Calculated properties

## Sr4SiGeO8 (Pc)
PBEsol results
volume of the unit cell: 398.0 Å³
number of formula units Z: 2

## indium oxide (R-3, no. 148)
r²SCAN-L results
cell volume (hexagonal axes): 409.4 Å³
number of formula units Z: 6

## Al5Sb4P (R3m)
r²SCAN+rVV10 results
volume of the conventional unit cell (hexagonal axes, 30 atoms): 819.9 Å³
volume per atom: 27.33 Å³

## Ag3CrO4Br (P4/nmm)
LDA results
unit cell volume: 272.4 Å³
number of atoms in the cell: 18

## NaNbSe2 (P-6m2)
LAK results
cell volume: 85.06 Å³
number of formula units Z: 1

## lithium borohydride (Ama2, no. 40)
r²SCAN results
unit cell volume: 200.2 Å³
number of atoms in the cell: 24
volume per atom: 8.340 Å³

## MoN₂Zn (P6₃mc, no. 186)
BLYP results
volume of the conventional unit cell (Z = 2): 89.41 Å³

## Br₂Cl₄GeRbSc (C2, no. 5)
r²SCAN results
unit cell volume (Z = 2): 592.3 Å³

## K2SiAsP (Ima2)
HSE06 results
unit cell volume: 572.2 Å³
number of atoms in the cell: 20

## Bi₄Ga₄InP (R3m, no. 160)
PET-OMat-S (machine-learned potential) results
volume of the unit cell (hexagonal axes, Z = 3): 972.7 Å³

## Li2Sn2Se3 (C2/c)
r²SCAN results
cell volume: 705.6 Å³
number of atoms in the cell: 28
volume per atom: 25.20 Å³

## B2 AuY (Pm-3m, no. 221)
PBEsol results
unit cell volume: 44.72 Å³
number of formula units Z: 1
volume per atom: 22.36 Å³

## BaSrGe4 (P2/m)
SevenNet-0 (machine-learned potential) results
conventional cell volume (6 atoms): 165.3 Å³

## germanium phosphide (P-3m1, no. 164)
r²SCAN+D3(BJ) results
remark: doubtful: it relaxed to a cell whose proportions differ from the given one's by over 8%
volume of the conventional unit cell (Z = 2): 85.58 Å³

## CFe₄SnTi₂ (R-3m, no. 166)
PBEsol results
conventional cell volume (hexagonal axes, Z = 3): 276.5 Å³

## BeGaBSe4 (I-4)
r²SCAN+rVV10 results
conventional cell volume: 276.9 Å³
number of atoms in the cell: 14